First-principles data

We ran Boltzmann equation in PET-MAD, on a structure that the potential relaxed and DFT didn't on Zn3BeSe4 (space group P-4m2) (temperature: 300) and found that its orientationally averaged κph at room temperature from the BTE with MLIP force constants is 12.57 W/(m K), its orientation-averaged phonon thermal conductivity at room temperature excluding phonon-isotope scattering (BTE with MLIP force constants) is 13.39 W/(m K), its average fractional linewidth Γ/ω at room temperature from the phonon BTE with an ML potential is 0.87 %, its coherence (tunnelling) conductivity normalised to total κL at room temperature (BTE, MLIP force constants) is 1.65 %, its τ_4ph⁻¹/τ_tot⁻¹ for heat-carrying phonons at room temperature (machine-learned potential, Boltzmann equation) is 11.8 % and its κ-weighted median phonon MFP (MLIP, BTE, 300 K) is 110.2 nm.

We ran r2SCAN + spin-orbit coupling on HfCoIrGa (space group F-43m) and found that its magnetic anisotropy constant K is -4.18 MJ/m³ and its magneto-crystalline anisotropy energy E_MCA is -1.5 meV per magnetic atom.

We ran r2SCAN+D4 on CaZnHgF6 (space group Imm2) (remark: doubtful) and found that its hole effective mass mh* harmonically averaged over directions is 4.814 m0.

We ran r²SCAN on Ba4AgInO (space group Cmcm) and found that its main component Vzz of the EFG tensor at O is 2.48 ×10²¹ V/m² and its asymmetry parameter η of the O EFG tensor is 0.15.

When the (001) surface of Ta3S5 (space group P1) (ending in S over S and Ta) is calculated with r²SCAN, the work function Φ is 5.5 eV.

When Ag6UF12 (space group R-3) is calculated with r²SCAN, the abs(m_spin) on U (SOC) is 0.82 μB and the total ms (with SOC) is 1.90 μB per formula unit.

We ran r2SCAN+rVV10 on EuIn2Se2S2 (space group Cccm) and found that its net magnetization is 0.0 μ_B/atom.

When Rh (+1% equibiaxial strain in (110)) is calculated with MEAM (force field), the strain energy per atom is 4.708 meV atom⁻¹ and the avg. in-plane stress (+ = tension) is 5.418 GPa.

When interstitial H in RuTe2 (space group Pa-3) is calculated with r2SCAN with HSE06 band edges, the ε(0/+) − Ev is 0.73 eV and the Ec − ε(0/+) is 0.01 eV.

We ran r2SCAN+U+rVV10 on Na5FeCl8 (space group Cmmm) and found that its number of 3d electrons per iron atom in filled states is 5.7, its barycentre of the filled part of the Fe 3d band referenced to the valence band edge Ev is -5.70 eV, its number of 3p electrons per chlorine atom in filled states is 5.7 and its barycentre of the filled part of the Cl 3p band referenced to the valence band edge Ev is -1.19 eV.

When KTlZnI4 (space group P21/m) is calculated with r2SCAN+rVV10, the E_hull is 6 meV atom⁻¹, the cohesive energy per atom is 2.52 eV atom⁻¹, the calculated density is 4.95 g cm⁻³ and the formation energy per atom including spin-orbit coupling is -0.947 eV atom⁻¹.

We ran r²SCAN on Mo2Ni6Rh (space group C2/m) and found that its avg. Bader vol. (Mo) is 12.8 Å^3, its avg. Bader vol. (Ni) is 11.0 Å^3 and its avg. Bader vol. (Rh) is 14.7 Å^3.

When electrons in Al2CO (space group R-3m) is calculated with r2SCAN + spin-orbit coupling, the absolute Seebeck coefficient S(T = 900 K) at doping level N = 1e+18 cm⁻³ is -492 μV K⁻¹, the absolute Seebeck coefficient S(T = 900 K) at doping level N = 1e+19 cm⁻³ is -298 μV K⁻¹ and the absolute Seebeck coefficient S(T = 900 K) at doping level N = 1e+20 cm⁻³ is -125 μV K⁻¹.

When NbPdAl (space group I4mm) is calculated with r²SCAN, the avg. Bader vol. (Nb) is 17.0 Å^3, the avg. Bader vol. (Pd) is 20.2 Å^3 and the avg. Bader vol. (Al) is 9.3 Å^3.

We ran r2SCAN + spin-orbit coupling on Fe2PtCu (space group P4/mmm) and found that its magnetic anisotropy constant K is 5.09 MJ/m³, its magneto-crystalline anisotropy energy E_MCA is 0.82 meV per magnetic atom, its magnetocrystalline anisotropy field μ₀H_A is 8.7 T, its magnetic hardness parameter κ is 1.73, its theoretical maximum energy product is 426 kJ/m³ and its spin-only magnetisation is 1.46 T.

We ran r2SCAN+rVV10 on Ta-terminated Ta2N(0001) with an AgMg(110) overlayer and found that its work of separation is 3.07 J/m², its interfacial work of adhesion (bounded above by 2γ of the metal) is 2.18 J/m², its wetting angle is 0 degrees and its interfacial separation is 2.43 angstrom.